{"compound": "Mn3FeB3C", "space_group": "Pm", "method": "PBEsol+DMFT", "γ [mJ/(mol K²)]": 68.640}
{"compound": "NiCuZn2Se4", "space_group": "I-42m", "method": "PBEsol+DMFT", "γ [mJ/(mol K²)]": 18.440}
{"compound": "ScHfCo2(110)", "space_group": "P4/mmm", "system": "6.6 Å thick", "method": "PBEsol+DMFT", "γ [mJ/(mol K²)]": 9.580}
{"compound": "Cr2AuN", "space_group": "Pmmn", "method": "PBEsol+DMFT", "remark": "not the ground state", "γ [mJ/(mol K²)]": 17.028}
{"compound": "LaRhSi2", "space_group": "Cmcm", "method": "PBEsol+DMFT", "γ [mJ/(mol K²)]": 5.232}
{"compound": "LiZrRhSn", "space_group": "F-43m", "system": "(110) surface, 6.8 Å film", "method": "PBEsol+DMFT", "γ [mJ/(mol K²)]": 5.044}
{"compound": "Sc2CrMnCSi2", "space_group": "Cm", "system": "33% unlike-species pairs, Cm ordering", "method": "PBEsol+DMFT", "γ [mJ/(mol K²)]": 17.864}
{"compound": "MgIrCoAl", "space_group": "F-43m", "method": "PBEsol+DMFT", "γ [mJ/(mol K²)]": 4.860}
{"compound": "SrNiAs2(100)", "space_group": "Cmcm", "system": "8.7 Å thick", "method": "PBEsol+DMFT", "γ [mJ/(mol K²)]": 3.700}
{"compound": "TiAl7", "space_group": "Fm-3m", "method": "PBEsol+DMFT", "γ [mJ/(mol K²)]": 12.832}
{"compound": "W3Ti", "space_group": "Fm-3m", "method": "PBEsol+DMFT", "γ [mJ/(mol K²)]": 7.908}
{"compound": "Rh2Ga2Ge", "space_group": "P-3m1", "method": "PBEsol+DMFT", "γ [mJ/(mol K²)]": 6.125}
{"compound": "Fe3CoMn2", "space_group": "P4/mmm", "system": "under 2.5 GPa", "method": "PBEsol+DMFT", "γ [mJ/(mol K²)]": 41.028}
{"compound": "Cr3Si", "space_group": "Pm-3n", "method": "PBEsol+DMFT", "γ [mJ/(mol K²)]": 7.772}
{"compound": "Ba4NiBiO8", "space_group": "Cmmm", "method": "PBEsol+DMFT", "γ [mJ/(mol K²)]": 10.96}
{"compound": "LaCuO3", "space_group": "Pm-3m", "method": "PBEsol+DMFT", "γ [mJ/(mol K²)]": 3.340}
{"compound": "Hf2TiN2", "space_group": "R-3m", "system": "+1.12% [0001]/[1-100] shear strain", "method": "PBEsol+DMFT", "γ [mJ/(mol K²)]": 3.835}
{"compound": "Ag5CoAl4", "space_group": "P4/mmm", "method": "PBEsol+DMFT", "γ [mJ/(mol K²)]": 42.82}
{"compound": "Zr2Ni2Sn", "space_group": "Cmmm", "system": "-0.75% biaxial strain in the (010) plane", "method": "PBEsol+DMFT", "γ [mJ/(mol K²)]": 7.525}
{"compound": "anti-CdI2-type dititanium monoxide (Ti2O)", "method": "PBEsol+DMFT", "γ [mJ/(mol K²)]": 3.039}
{"compound": "Ti2AlO5(001)", "space_group": "Cmcm", "system": "4.8 Å thick", "method": "PBEsol+DMFT", "γ [mJ/(mol K²)]": 28.856}
{"compound": "Co2Pd2Ni5", "space_group": "C2/m", "method": "PBEsol+DMFT", "γ [mJ/(mol K²)]": 266.31}
{"compound": "Hf4Nb4Mo", "space_group": "I4/mmm", "method": "PBEsol+DMFT", "γ [mJ/(mol K²)]": 37.377}
{"compound": "Mn2Fe3Co5", "space_group": "P4/mmm", "method": "PBEsol+DMFT", "γ [mJ/(mol K²)]": 96.08}
{"compound": "K2Ni4TeSe3", "space_group": "Amm2", "method": "PBEsol+DMFT", "γ [mJ/(mol K²)]": 31.70}
{"compound": "Mg2NiAg", "space_group": "Fm-3m", "method": "PBEsol+DMFT", "γ [mJ/(mol K²)]": 4.560}
{"compound": "NiZrGeAs", "space_group": "P4/nmm", "method": "PBEsol+DMFT", "γ [mJ/(mol K²)]": 8.568}
{"compound": "MgRu2ZnGa2", "space_group": "P-3m1", "method": "PBEsol+DMFT", "γ [mJ/(mol K²)]": 6.894}
{"compound": "Pt2NiIrAl6", "space_group": "P3m1", "method": "PBEsol+DMFT", "γ [mJ/(mol K²)]": 6.92}
{"compound": "V2NiPd5", "space_group": "I4/mmm", "method": "PBEsol+DMFT", "γ [mJ/(mol K²)]": 145.60}
{"compound": "Hf2Mn3Fe", "space_group": "R-3m", "system": "-1% uniaxial strain along [0001]", "method": "PBEsol+DMFT", "γ [mJ/(mol K²)]": 47.100}
{"compound": "Sn2VSSe5", "space_group": "P3m1", "method": "PBEsol+DMFT", "γ [mJ/(mol K²)]": 83.961}